Calculated properties

Crystal, Symmetry, Method, Remark, Result
MoReS3Se, No. 156, PBE+D3(BJ), -, cell volume V 211.8 Å³; number of atoms in the cell 12
hafnium niobium tin sulfide HfNbSn2S8, No. 6, rVV10, -, unit cell volume 272.4 Å³; number of formula units Z 1
GeP3, R-3m, PET-MAD-S 1.6 (machine-learned potential), -, cell volume (hexagonal axes) 429.1 Å³; number of formula units Z 6; volume per atom 17.88 Å³
CdPdPtGe2, I-4m2, DFT (PBEsol), -, volume of the unit cell (10 atoms) 180.8 Å³
La-Co-Zn compound LaCo4Zn, No. 187, r2SCAN meta-GGA, -, cell volume V 89.52 Å³; number of atoms in the cell 6
rock-salt GeS, No. 225, DFT-LDA, -, cell volume V 149.9 Å³; number of formula units Z 4; volume per atom 18.73 Å³
In2GaS4, P3m1, PBE+D3(BJ), -, cell volume V (7 atoms) 167.2 Å³
4H-Ge, P63/mmc, BLYP, -, unit cell volume 205.8 Å³; number of atoms in the cell 8
barium manganese tantalum oxide BaMnTaO5, No. 12, r2SCAN+U, -, cell volume 410.2 Å³; number of atoms in the cell 32
Ga2Al2TeS3Se2, P1, HISS, -, unit cell volume 248.1 Å³; number of atoms in the cell 10
manganese platinum boride Mn2PtB2, No. 65, MACE-MPA-0 (machine-learned potential), doubtful: it relaxed to a cell whose proportions differ from the given one's by over 8%, volume of the unit cell (Z = 2) 97.30 Å³; volume per atom 9.730 Å³
cesium potassium bromide CsKBr2, No. 123, DFT (PBE), -, unit-cell volume 179.5 Å³; number of atoms in the cell 4
thallium vanadium niobium oxide Tl6VNbO8, No. 38, PET-OMAD-S (machine-learned potential), -, unit-cell volume (Z = 2) 617.6 Å³
Sc-Nb-Sn compound ScNbSn, No. 129, HSE06 hybrid DFT, -, volume of the conventional unit cell (Z = 2) 129.0 Å³
V-Pd compound V2Pd, No. 129, DFT (PBEsol), -, unit cell volume (Z = 2) 81.07 Å³; volume per atom 13.51 Å³
titanium boride TiB3, No. 12, r2SCAN+rVV10, -, unit cell volume 135.4 Å³; number of formula units Z 4
Bi2MgSnO6, R3, r2SCAN meta-GGA, -, unit-cell volume (hexagonal axes) 400.5 Å³; number of formula units Z 3
hafnium tungsten selenide HfWSe5, No. 107, DFT (PBEsol), -, conventional cell volume (14 atoms) 550.9 Å³
Sc-Zr-Ti-Bi compound ScZrTi2Bi2, No. 107, r2SCAN meta-GGA, -, unit-cell volume (Z = 2) 262.7 Å³
As7B8P, No. 156, PET-MAD-S 1.6 (machine-learned potential), -, unit cell volume (Z = 1) 215.2 Å³; volume per atom 13.45 Å³
Co-Pd compound CoPd, No. 166, SevenNet-0 (machine-learned potential), -, volume of the unit cell (hexagonal axes) 80.76 Å³; number of formula units Z 3; volume per atom 13.46 Å³
TaNbAl6, P4/mmm, DFT (PBEsol), -, volume of the unit cell (8 atoms) 132.3 Å³; volume per atom 16.53 Å³
GeSi, No. 156, PET-OMat-S (machine-learned potential), -, volume of the unit cell 351.4 Å³; number of formula units Z 8
Mg3ZnO4, Pm-3m, DFT-LDA, -, cell volume V 74.68 Å³; number of atoms in the cell 8